formula; space group; method; result
monoclinic ordered MnI1.5Cl0.5; C2/m; r²SCAN+U+rVV10; "mdh* 3.8 m_0; Nv at room temperature 1.9e+20 per cm³; energy separation to the next valence band of the same spin 0.20 eV"
orthorhombic Tl2SrSiO4; Pmn21; r²SCAN+rVV10; "mdh* 0.80 m_0; Nv at room temperature 1.8e+19 per cm³; energy offset between the first and second valence bands 1.02 eV"
monoclinic ordered CaBr0.5Cl1.5; C2/m; r²SCAN+rVV10; "mdh* 2.5 m_0; Nv at room temperature 9.7e+19 per cm³; energy offset between the first and second valence bands 0.16 eV"
monoclinic C8H20Cl4N2Pb; P21/c; r²SCAN+rVV10; "mdh* 1.2 m_0; Nv at room temperature 3.4e+19 per cm³; energy offset between the first and second valence bands 0.86 eV"
monoclinic SrAl2Br8; P2/c; r²SCAN+rVV10; "mdh* 4.5 m_0; Nv at room temperature 2.4e+20 per cm³; energy offset between the first and second valence bands 0.00 eV"